Calculated properties

When Fe₄ZrSi₂ (100) (P4₂/mnm, tetragonal) (3.4 Å film) is calculated with r2SCAN (remark: doubtful), the E_surf is 2.31 J m-2.
We ran r2SCAN on Pd₂Y₃ (110) (P4/mbm, tetragonal) and found that its E_surf is 1.21 J m-2.